With r²SCAN, we obtain for In8Au5Rb2 [P-3m1] a magnetic moment per formula unit of 0.00 μB.
Calculations on Ho4PtCu3 [Im-3m] with r²SCAN (remark: 4f moments left out) yield a magnetic moment per formula unit of 0.00 μB.
With r²SCAN, we obtain for MnZn2 [I4/mmm] a magnetic moment per formula unit of 3.8 μB.
Calculations on Al2GeSe [I-42d] with HSE06+D3 yield a magnetic moment per formula unit of 0.00 μB.